Compound; Symmetry; Functional; Result
Ba2Cu3P4; Ibam, No. 72; r²SCAN; "interband ε2 (3 eV) 11; interband ε2 (5 eV) 8.2"
Fe7Co; Pmmm, No. 47; r²SCAN; "interband ε2 (3 eV) 16; interband ε2 (5 eV) 5.8"
MgAgP; P63/mmc; r²SCAN; "interband ε2 (3 eV) 15; interband ε2 (5 eV) 8.7"
Mg3Ru5P4; Pm, No. 6; r²SCAN; "interband ε2 (3 eV) 16; interband ε2 (5 eV) 9.0"
Sc2AgZn; Fm-3m, No. 225; r²SCAN; "interband ε2 (0.5 eV) 18; interband ε2 (0.75 eV) 6.7; interband ε2 (1 eV) 6.3; interband ε2 (1.25 eV) 12; interband ε2 (1.5 eV) 12; interband ε2 (2 eV) 10"
CaRhSn5; P4/mmm; r²SCAN; "interband ε2 (3 eV) 14; interband ε2 (5 eV) 5.3"
Fe3Al2Si; P63/mmc, No. 194; r²SCAN; "interband ε2 (3 eV) 16; interband ε2 (5 eV) 14"
Mg6Ni7Al16; Fm-3m, No. 225; r²SCAN; "interband ε2 (3 eV) 17; interband ε2 (5 eV) 8.2"
KThPt2Sb2; P-3m1, No. 164; r2SCAN+rVV10; "interband ε2 (3 eV) 7.3; interband ε2 (5 eV) 8.1"
Sr2Au5Zn2; P4/mmm, No. 123; r²SCAN; "interband ε2 (3 eV) 4.6; interband ε2 (5 eV) 4.1"
CaSn2P2; R-3m; r2SCAN+rVV10; "interband ε2 (3 eV) 22; interband ε2 (5 eV) 11"
Y2Rh5SnB2; P4/mbm, No. 127; r²SCAN; "interband ε2 (3 eV) 12; interband ε2 (5 eV) 11"
MgZr2Ir3; P4/mmm; r²SCAN; "interband ε2 (0.5 eV) 50; interband ε2 (0.75 eV) 39; interband ε2 (1 eV) 25; interband ε2 (1.25 eV) 25; interband ε2 (1.5 eV) 24; interband ε2 (2 eV) 22"
YRu2Al2B; P4/mmm, No. 123; r²SCAN; "interband ε2 (3 eV) 12; interband ε2 (5 eV) 8.8"
Y4Rh3Cu; P4/mmm; r²SCAN; "interband ε2 (3 eV) 9.9; interband ε2 (5 eV) 9.2"
Fe2HfSn; Fm-3m; r²SCAN; "interband ε2 (0.5 eV) 54; interband ε2 (0.75 eV) 35; interband ε2 (1 eV) 36; interband ε2 (1.25 eV) 27; interband ε2 (1.5 eV) 20; interband ε2 (2 eV) 13"
Sc8Ru2Sn; Imm2, No. 44; r²SCAN; "interband ε2 (3 eV) 16; interband ε2 (5 eV) 6.9"
PdAu8Sn2; Immm; r²SCAN; "interband ε2 (0.5 eV) 147; interband ε2 (0.75 eV) 69; interband ε2 (1 eV) 40; interband ε2 (1.25 eV) 30; interband ε2 (1.5 eV) 19; interband ε2 (2 eV) 15"
Sr4Au3Ge; Pmm2, No. 25; r²SCAN; "interband ε2 (3 eV) 7.5; interband ε2 (5 eV) 4.9"
La2ZrIrP2O2; P-4m2, No. 115; r²SCAN; "interband ε2 (0.5 eV) 2.3; interband ε2 (0.75 eV) 3.6; interband ε2 (1 eV) 16; interband ε2 (1.25 eV) 7.5; interband ε2 (1.5 eV) 2.8; interband ε2 (2 eV) 4.2"
FePt3; I4/mmm; r²SCAN; "interband ε2 (0.5 eV) 90; interband ε2 (0.75 eV) 66; interband ε2 (1 eV) 50; interband ε2 (1.25 eV) 42; interband ε2 (1.5 eV) 37; interband ε2 (2 eV) 35"
VMnFe4Si2; R-3m; r²SCAN; "interband ε2 (3 eV) 32; interband ε2 (5 eV) 11"
ZrGaSn; Cmcm, No. 63; r²SCAN; "interband ε2 (0.5 eV) 27; interband ε2 (0.75 eV) 19; interband ε2 (1 eV) 20; interband ε2 (1.25 eV) 21; interband ε2 (1.5 eV) 23; interband ε2 (2 eV) 27"
Mg3Rh5Si6; Pmmn, No. 59; r²SCAN; "interband ε2 (3 eV) 13; interband ε2 (5 eV) 6.9"
VMoFe2; P4/mmm; r²SCAN; "interband ε2 (3 eV) 22; interband ε2 (5 eV) 10"
Ca3Y5Se8; R-3m; r²SCAN; "interband ε2 (3 eV) 0.89; interband ε2 (5 eV) 5.9"
Zr3InS; Cmcm; r²SCAN; "interband ε2 (3 eV) 14; interband ε2 (5 eV) 7.6"
LaNi2AsN; Cmcm, No. 63; r²SCAN; "interband ε2 (3 eV) 7.7; interband ε2 (5 eV) 7.4"
La3Ag4Ga4; Immm, No. 71; r²SCAN; "interband ε2 (0.5 eV) 91; interband ε2 (0.75 eV) 44; interband ε2 (1 eV) 29; interband ε2 (1.25 eV) 20; interband ε2 (1.5 eV) 14; interband ε2 (2 eV) 13"
ScZrPd2Zn2; P-3m1, No. 164; r²SCAN; "interband ε2 (0.5 eV) 92; interband ε2 (0.75 eV) 61; interband ε2 (1 eV) 43; interband ε2 (1.25 eV) 24; interband ε2 (1.5 eV) 17; interband ε2 (2 eV) 16"
Ba2Au2Ge; C2/m, No. 12; r²SCAN; "interband ε2 (3 eV) 4.8; interband ε2 (5 eV) 6.1"
Y3Rh9B2As; P-3m1, No. 164; r²SCAN; "interband ε2 (0.5 eV) 6.3; interband ε2 (0.75 eV) 7.7; interband ε2 (1 eV) 21; interband ε2 (1.25 eV) 32; interband ε2 (1.5 eV) 39; interband ε2 (2 eV) 27"